Calculated properties

Crystal  Space group  experimental value  Theory  Result
SnBr2  Pnma  density = 4.923 g/cm³, cohesive energy = 2.71 eV per atom (heats of formation)  r2SCAN+rVV10  density 4.95 g/cm³; energy above competing phases -212 meV/atom; cohesive energy 2.98 eV/atom
monoclinic Al₂Mg₂S₃Te₂  #5  -  r2SCAN+rVV10  density 3.20 g/cm³; cohesive energy 3.91 eV/atom
hexagonal PRhY  #189  -  GGA-PBE  density 7.15 g/cm³; energy above competing phases 35 meV/atom; cohesive energy 5.71 eV/atom; states at Fermi level 0.77 per eV per atom
rhombohedral H₂MnNa₂O  #160  -  r²SCAN  density 2.65 g/cm³; energy above competing phases 1 meV/atom; cohesive energy 3.00 eV/atom